DFT results

Formula & Symmetry & Theory & Result \\
\hline
Sr3Fe2ZrO9 & P-3m1 & r2SCAN+U & (ρλ)_max (worst transport axis) 123 ×10⁻¹⁶ Ω m²; current spin polarisation P 100 % \\
In4 Pb1 Sr3 & Cmcm & r²SCAN & (ρλ)_max (worst transport axis) 137 ×10⁻¹⁶ Ω m² \\
Ge2 Ni4 Sc2 Si2 Zr1 & Immm & r²SCAN & (ρλ)_max (worst transport axis) 28.5 ×10⁻¹⁶ Ω m² \\
In2 La6 Ni1 Rh1 & P$\bar{1}$ & r²SCAN & (ρλ)_max (worst transport axis) 39.9 ×10⁻¹⁶ Ω m² \\